Calculated properties

* PdSi (011) grown on AlB2 (0001): r2SCAN+rVV10 W_sep 2.17 J/m^2, d_min (film–substrate) 1.97 Å, Φ(film) − Φ(substrate) -1.20 eV
* Ba3Cu2Si4 (No. 12): r²SCAN wavelength of the dip in reflectivity 510 nm, dip reflectance 32 %
* stibnite Sb2S3, 2D sheet, 1 layer: r2SCAN+D3(BJ) cleavage energy 0.47 J/m^2
* Pb2MnWO6 (Fm-3m): HSE12s magnetic moment 0.50 μB/atom
* V2RuAg (I4/mmm), no spin: r²SCAN mass density 9.18 g/cm³, cohesive energy 4.46 eV atom⁻¹, total DOS at the Fermi energy 0.874 per eV per atom
* K3Th2NpN6 (No. 12): r²SCAN ΔE(VB1–VB2) 0.56 eV
* HfTi2C2 (No. 166), (10-11)-oriented surface, outermost layer Ti, subsurface C and Hf: r²SCAN specific surface energy 3.21 J/m^2
* Rh6Zn5Al (No. 65): r²SCAN spectral reflectance R(λ) at 450 nm 50 %, spectral reflectance R(λ) at 550 nm 47 %, spectral reflectance R(λ) at 633 nm 46 %, spectral reflectance R(λ) at 650 nm 46 %